In₆TeO₁₂ [R3̄]; r2SCAN; B0: 171 GPa
Al5As3S3 [Pmm2]; r2SCAN; B0: 52 GPa
ZnPdF₄ [C2/c]; r2SCAN; B0: 96 GPa
Cu₂HgSnTe₂S₂ [Fmm2]; r²SCAN+rVV10; B0: 60 GPa
CaTiN₂ [Pna2₁]; r2SCAN; B0: 117 GPa
BaSn₄ [Cmcm]; r2SCAN; B0: 42 GPa
V₂Mn₃Ga [P3̄m1]; r2SCAN; B0: 90 GPa
La3CuN [P4/mmm]; PET-OMat-S (machine-learned potential); B0: 58 GPa
MgAg₆Sn [P4/mmm]; r2SCAN; B0: 89 GPa
NiAuBi3 [P21/m]; r²SCAN+rVV10; B0: 59 GPa
Mn₂Be₆Si [P3̄m1]; r2SCAN; B0: 137 GPa
Mg₂Co [Fddd]; r2SCAN; B0: 68 GPa